Calculated properties

1. RbAcF4 (P4/mmm): r2SCAN meta-GGA Rb 4p PDOS per atom integrated over occupied states 6.0, mean energy of the filled rubidium 4p states measured from the valence band edge -6.44 eV, Ac 6d PDOS per atom integrated over occupied states 0.8, mean energy of the filled actinium 6d states measured from the valence band edge -1.52 eV, Ac 5f PDOS per atom integrated over occupied states 0.4, mean energy of the filled actinium 5f states measured from the valence band edge -0.91 eV